First-principles data

Task: estimate the HSE06 result for Cs2ZrO3 (Cmcm).
Answer: heat of formation -2.5 eV per atom

Q: What does r2SCAN give for tetragonal Ag2BaGe2 (P4/nmm, no. 129)?
A: The volumetric mass density is 7.15 g/cm^3, the energy relative to the most stable decomposition products is 95 meV atom⁻¹, the cohesive energy is 3.39 eV per atom and the N(EF) is 0.45 per eV per atom.

Task: estimate the an optimally tuned hybrid with spin-orbit coupling result for monoclinic HgLu2F8 (Cm, no. 8).
Answer: calculated band gap Eg 8.0 eV

Q: What does PBEsol give for SrAg2Si2 (I4/mmm)?
A: The calculated band gap Eg is 0.0 eV.

Task: estimate the the Bethe-Salpeter equation (on r2SCAN's bands) result for LiBF4 (Cmcm).
Answer: S1 exciton binding energy (BSE) 2.269 eV and energy of the lowest singlet exciton relative to the lowest triplet 268.2 meV

Task: estimate the r2SCAN+rVV10 result for monoclinic TiMn2O6 (Pm, no. 6).
Answer: volumetric mass density 4.71 g/cm^3, energy relative to the most stable decomposition products 36 meV atom⁻¹ and cohesive energy 5.69 eV per atom

Task: estimate the r2SCAN+U result for monoclinic Ni3Na4Sb2O10 (C2/m, no. 12).
Answer: volumetric mass density 5.13 g/cm^3 and energy relative to the most stable decomposition products 18 meV atom⁻¹

Q: What does PET-OMAD-S+D3(BJ) (machine-learned potential) give for a two-dimensional structure of hexagonal MoSSe (P6_3mc, no. 186) (thickness 1 layer)?
A: The cleaving energy is 0.9 J m-2.

Q: What does LDA give for hexagonal BeF2 (beryllium fluoride) (P6_222, no. 180)?
A: The energy relative to the P3121 phase is 16.12 meV atom⁻¹.

Q: What does r2SCAN+U give for triclinic Mn2NiSbO6 (P1, no. 1)?
A: The magnetic moment per atom is 0.7 μB per atom.

Task: estimate the r2SCAN+U result for monoclinic Co4KO5 (C2/m, no. 12).
Answer: volume 11 A^3/atom

Task: estimate the r2SCAN result for FeNiGe (P63/mmc).
Answer: maximum on-site magnetic moment 2.79 μB, volume magnetization μ0M 0.00 T, absolute spin polarisation at the Fermi level 0.0 % and energy advantage of parallel spin alignment over the best alternative arrangement -51 meV per magnetic atom

Q: What does r2SCAN+rVV10 give for orthorhombic HgPbTl2Te4 (C222, no. 21)?
A: The heat of formation is -0.2 eV per atom.

Q: What does HSE06@PBE give for trigonal Be2CaP2 (P-3m1, no. 164)?
A: The calculated minimum direct energy gap is 2.349 eV.

Task: estimate the PBEsol result for TaOTe (Pmn21) (at 2.5 GPa).
Answer: D(E) averaged from about 0.2 eV below to about 0.2 eV above EF 0.590 states/eV per atom

Task: estimate the PBEsol result for wurtzite magnesium sulfide.
Answer: calculated minimum direct energy gap 3.315 eV